First-principles data

HSE06 hybrid DFT run on NH4H2PO2 in Cmme finished: calculated E_g = 6.66 eV
HSE06 hybrid DFT run on SrPbSeS in R3m finished: calculated E_g = 2.27 eV
HSE06 hybrid DFT run on SrGeBr4 in P2/m finished: calculated E_g = 3.39 eV
HSE06 hybrid DFT run on alpha-CuInSe2 finished: calculated E_g = 0.78 eV; vs observed: band gap 1.0 eV (chalcopyrite, 298 K)
DFT (PBEsol) run on ZrHfN2 in R-3m, on the lattice of ZrTiN2 finished: calculated E_g = 0.00 eV
HSE06 hybrid DFT run on Ag3SbSe3 in R3c finished: calculated E_g = 1.11 eV
LAK run on chalcopyrite BeSiAs2 finished: calculated E_g = 1.64 eV
LDA (VWN) run on HgBe2S3 in P3m1 finished: calculated E_g = 1.02 eV
AM05 run on LiPd2Sn, (110)-oriented slab, about 9 Å thick, with Hf for the outermost Sn finished: calculated E_g = 0.00 eV
HSE06 hybrid DFT run on B2NAs in P-4m2, -1% biaxial strain in the (001) plane finished: calculated E_g = 0.76 eV
HSE06 hybrid DFT run on Fr2GeH6 in R3m finished: calculated E_g = 3.58 eV
G0W0 with spin-orbit coupling run on TlIO3 in R3m finished: calculated E_g = 4.15 eV
r2SCAN meta-GGA run on LiTcN2 in P6_3/mmc finished: calculated E_g = 0.23 eV
HSE06 hybrid DFT run on BeCN2 in P1 finished: calculated E_g = 2.98 eV
DFT-LDA run on A15 V3As in Pm-3n finished: calculated E_g = 0.00 eV; vs observed: band gap 0 eV (A15, a metal, no gap)
HSE06 hybrid DFT run on Cs4Sn3Br12 in P4/m finished: calculated E_g = 0.00 eV
HSE06 hybrid DFT run on NaTlBr2 in I4_1/amd finished: calculated E_g = 3.41 eV
HSE06 hybrid DFT run on Cs2InSbI6 in C2/m finished: calculated E_g = 0.41 eV
r2SCAN meta-GGA run on Pt2CuZn in P4/mmm finished: calculated E_g = 0.00 eV
HSE06@PBE run on alpha-AlF3 finished: calculated E_g = 10.28 eV; vs observed: band gap 11.0 eV (approximate value)
SCAN run on half-Heusler LiInGe in F-43m finished: calculated E_g = 0.00 eV
HSE06 hybrid DFT run on MgZn2S2Te in P3m1 finished: calculated E_g = 1.51 eV
HSE06+D3 run on KPd3O5 in Cm finished: calculated E_g = 1.60 eV
GW (G0W0 from PBE) run on cubic LiI, -2% uniaxial strain along [001] finished: calculated E_g = 5.96 eV; vs observed: unstrained LiI (rock salt, Fm-3m): band gap 6.1 eV (mostly low-temperature values)